formula, space group, functional, remark, calculated binding energy of the exciton that the optical gap counts [eV]
cubic barium stannate, #221, the Wannier-Mott model (on r2SCAN's masses and permittivity), by the Wannier-Mott model, 0.11